Co2Ni2In2BiSb in Pm, #6, 2/2 superlattice
functional: GGA-PBEsol
formation energy from the elements: -0.03 eV atom⁻¹

SrCa2Se3 in Immm, #71
functional: r²SCAN+rVV10
hole effective mass along b: 0.69 m₀
hole effective mass along the a axis: 0.81 m₀
c-axis hole mass m_h,c: 0.82 m₀